Ca2ScPt3Si4 in P-4m2, no. 115 | r²SCAN | energy above hull: 113 meV/atom | cohesive energy: 5.33 eV/atom | states at Fermi level: 0.46 per eV per atom | unenhanced Sommerfeld coefficient: 10.8 mJ/(mol K²) | density: 7.45 g/cm³ | formation energy with spin-orbit coupling: -0.931 eV/atom
Hf2NiPt in P21/m, no. 11 | r²SCAN | energy above hull: 5 meV/atom | cohesive energy: 6.62 eV/atom | states at Fermi level: 0.52 per eV per atom | unenhanced Sommerfeld coefficient: 4.92 mJ/(mol K²) | density: 14.58 g/cm³ | formation energy with spin-orbit coupling: -0.863 eV/atom
Bi2CdIrO8 in Cmmm, no. 65 | r²SCAN | energy above hull: 78 meV/atom | cohesive energy: 3.91 eV/atom | states at Fermi level: 0.10 per eV per atom | unenhanced Sommerfeld coefficient: 2.9 mJ/(mol K²) | density: 8.80 g/cm³ | formation energy with spin-orbit coupling: -0.881 eV/atom
La3CoGe2 in Pnma, no. 62 | r²SCAN | energy above hull: 62 meV/atom | cohesive energy: 4.75 eV/atom | states at Fermi level: 0.42 per eV per atom | unenhanced Sommerfeld coefficient: 5.94 mJ/(mol K²) | density: 6.55 g/cm³
Sc6C2Se3S in C2/m, no. 12 | r²SCAN | energy above hull: 0.0 meV/atom | cohesive energy: 5.78 eV/atom | states at Fermi level: 0.34 per eV per atom | unenhanced Sommerfeld coefficient: 9.7 mJ/(mol K²) | density: 4.52 g/cm³
Ca2PdSn3 in Cm, no. 8 | r²SCAN | energy above hull: 54 meV/atom | cohesive energy: 3.66 eV/atom | states at Fermi level: 0.35 per eV per atom | unenhanced Sommerfeld coefficient: 5.04 mJ/(mol K²) | density: 5.91 g/cm³ | formation energy with spin-orbit coupling: -0.652 eV/atom
ScTiCu4In2 in P4/mmm, no. 123 | r²SCAN | energy above hull: 25 meV/atom | cohesive energy: 3.90 eV/atom | states at Fermi level: 0.28 per eV per atom | unenhanced Sommerfeld coefficient: 5.28 mJ/(mol K²) | density: 7.74 g/cm³
Hf10C9 in C2/c, no. 15 | r²SCAN | energy above hull: 0.0 meV/atom | cohesive energy: 8.01 eV/atom | states at Fermi level: 0.20 per eV per atom | unenhanced Sommerfeld coefficient: 8.9 mJ/(mol K²) | density: 12.57 g/cm³ | formation energy with spin-orbit coupling: -1.060 eV/atom
Y3HfZr2N6 in C2/m, no. 12 | r²SCAN | energy above hull: 0.0 meV/atom | cohesive energy: 6.88 eV/atom | states at Fermi level: 0.23 per eV per atom | unenhanced Sommerfeld coefficient: 6.6 mJ/(mol K²) | density: 7.54 g/cm³ | formation energy with spin-orbit coupling: -1.976 eV/atom
PdSc6S4 in Cmcm | r²SCAN | energy above hull: 2 meV/atom | cohesive energy: 5.37 eV/atom | states at Fermi level: 0.48 per eV per atom | unenhanced Sommerfeld coefficient: 12.5 mJ/(mol K²) | density: 4.06 g/cm³
SrZn2SnGe in I4mm, no. 107 | r²SCAN | energy above hull: 33 meV/atom | cohesive energy: 2.75 eV/atom | states at Fermi level: 0.21 per eV per atom | unenhanced Sommerfeld coefficient: 2.45 mJ/(mol K²) | density: 6.05 g/cm³ | formation energy with spin-orbit coupling: -0.378 eV/atom
Sc4FeIn3 in P4/mmm | r²SCAN | energy above hull: 42 meV/atom | cohesive energy: 3.92 eV/atom | states at Fermi level: 0.55 per eV per atom | unenhanced Sommerfeld coefficient: 10.40 mJ/(mol K²) | density: 5.77 g/cm³
Cu3Au4Al2 in C2/m, no. 12 | r²SCAN | energy above hull: 16 meV/atom | cohesive energy: 3.84 eV/atom | states at Fermi level: 0.27 per eV per atom | unenhanced Sommerfeld coefficient: 5.76 mJ/(mol K²) | density: 12.9 g/cm³ | formation energy with spin-orbit coupling: -0.238 eV/atom
Ra2EuWO6 in Fm-3m, no. 225 | r²SCAN | energy above hull: 0.0 meV/atom | cohesive energy: 5.97 eV/atom | states at Fermi level: 0.22 per eV per atom | unenhanced Sommerfeld coefficient: 5.1 mJ/(mol K²) | density: 9.12 g/cm³ | formation energy with spin-orbit coupling: -2.958 eV/atom
La2Pd2Al in Immm | r²SCAN | energy above hull: 21 meV/atom | cohesive energy: 4.75 eV/atom | states at Fermi level: 0.70 per eV per atom | unenhanced Sommerfeld coefficient: 8.25 mJ/(mol K²) | density: 7.39 g/cm³
Sr2Rh5Cu12 in R-3m, no. 166 | r²SCAN | energy above hull: 26 meV/atom | cohesive energy: 4.15 eV/atom | states at Fermi level: 0.48 per eV per atom | unenhanced Sommerfeld coefficient: 21.3 mJ/(mol K²) | density: 8.57 g/cm³